Simulation summary

Within PBE+D3(BJ), AlVSe4 (space group P2/m) is found to have a magnetic moment of 0.34 μB per formula unit.
NiPtO3 (space group R-3) was studied in r²SCAN+U, where its magnetic moment equals 0.00 μB per formula unit.
Within GGA-PBEsol, TiTa3Co8 (space group P-4m2) (remark: another spin order may be lower) is found to have a magnetic moment of 2.84 μB per formula unit.
Pr3SbTe3 (space group R3c) was studied in GGA-PBE (remark: 4f moments left out), where its magnetic moment equals 0.00 μB per formula unit.
Within r²SCAN, Ba4Pd (space group Cmcm) (remark: the magnetic order is undecided) is found to have a magnetic moment of 0.19 μB per formula unit.
Within r²SCAN, Na2ZrTe3 (space group C2/m) is found to have a magnetic moment of 0.00 μB per formula unit.
VNi2AlO6 (space group R3) was studied in GGA-PBE (remark: another spin order may be lower), where its magnetic moment equals 4.0 μB per formula unit.
Tl4SnTe2Se (space group I4cm) was studied in r²SCAN, where its magnetic moment equals 0.00 μB per formula unit.
Within r²SCAN, Sc2NiPtP2 (space group P21/m) is found to have a magnetic moment of 0.00 μB per formula unit.
Within r²SCAN+rVV10, Cs2PtSn2 (space group Cmmm) is found to have a magnetic moment of 0.00 μB per formula unit.
IrSnGe (space group C2/m) was studied in r²SCAN, where its magnetic moment equals 0.00 μB per formula unit.
AgScS2 (space group P63mc) was studied in r²SCAN+rVV10, where its magnetic moment equals 0.00 μB per formula unit.
YAsOSe2 (space group P2/c) was studied in r²SCAN, where its magnetic moment equals 0.00 μB per formula unit.
CaPbSe2 (space group P4/mmm) was studied in r²SCAN+rVV10, where its magnetic moment equals 0.00 μB per formula unit.
Within r²SCAN, Ti3Tc2Si3C (space group P63/mcm) is found to have a magnetic moment of 0.00 μB per formula unit.
Within r²SCANh, Ba2Sr2Bi2O9 (space group P-3m1) is found to have a magnetic moment of 0.00 μB per formula unit.
Within r²SCAN, Na2BeSbH (space group R3m) is found to have a magnetic moment of 0.00 μB per formula unit.
Within r²SCAN+U+rVV10, VSiF7 (space group P1) (remark: the magnetic order is undecided) is found to have a magnetic moment of 2.00 μB per formula unit.
Within HSE, MnNi2Ga3 (space group P4/mmm) (remark: not the ground state) is found to have a magnetic moment of 0.00 μB per formula unit.
KIr8Ga6Bi2 (space group P4/mmm) was studied in r²SCAN, where its magnetic moment equals 0.00 μB per formula unit.
Within r²SCAN, Y5AuSn3 (space group P63/mcm) is found to have a magnetic moment of 1.23 μB per formula unit.
MoMn4 (space group I4/m) was studied in PBEsol+SOC (remark: doubtful; another spin order may be lower), where its magnetic moment equals 10.47 μB per formula unit.
Si7O4N2 (space group P21) was studied in r²SCAN, where its magnetic moment equals 0.00 μB per formula unit.
Within r²SCAN+rVV10, Al2Si2O5(OH)4 (space group Cc) is found to have a magnetic moment of 0.00 μB per formula unit.